DFT results

We ran DFT (r2SCAN) on Cu₃NbTe₂Se₂ in Cmm2 and found that its non-SOC r2SCAN band gap is 1.12 eV.
We ran DFT (r2SCAN) on K₂HgSn in Cmcm and found that its non-SOC r2SCAN band gap is 0.14 eV.
We ran DFT (r2SCAN) on C₁₉H₁₄F₃OP in P-1 and found that its non-SOC r2SCAN band gap is 4.19 eV.
When KCdGeBr5 in C2/c is calculated with DFT (r2SCAN), the non-SOC r2SCAN band gap is 2.50 eV.
We ran DFT (r2SCAN) on CaTi2SnO6 in Amm2 and found that its non-SOC r2SCAN band gap is 1.95 eV.
When Tl₂HfBr₄F₂ in C2/m is calculated with DFT (r2SCAN), the non-SOC r2SCAN band gap is 3.41 eV.
We ran DFT (r2SCAN) on C₈H₈OS₂ in P-1 and found that its non-SOC r2SCAN band gap is 2.15 eV.
We ran DFT (r2SCAN) on Na₂HgSe₂ in I4/mmm and found that its non-SOC r2SCAN band gap is 1.46 eV.
We ran DFT (r2SCAN) on BaGaAsO in P6₃mc and found that its non-SOC r2SCAN band gap is 1.35 eV.
We ran DFT (r2SCAN) on C₁₄H₁₀FNO₂ in P2₁ and found that its non-SOC r2SCAN band gap is 2.84 eV.
When ordered Cs₀.₅Rb₀.₅Li₂Sb in Pmm2 is calculated with DFT (r2SCAN), the non-SOC r2SCAN band gap is 1.22 eV.
We ran DFT (r2SCAN) on ordered Ba₀.₅Ca₀.₅SeO₄ in R-3 and found that its non-SOC r2SCAN band gap is 4.80 eV.
When Ba3La2UP6 in C2/m is calculated with DFT (r2SCAN), the non-SOC r2SCAN band gap is 0.76 eV.
We ran DFT (r2SCAN) on Ba₂(OH)₂BrCl in P3m1 and found that its non-SOC r2SCAN band gap is 5.12 eV.
When C15H9BrN2O in P-1 is calculated with DFT (r2SCAN), the non-SOC r2SCAN band gap is 2.26 eV.
We ran DFT (r2SCAN) on La3MgAlS7 in P63 and found that its non-SOC r2SCAN band gap is 2.77 eV.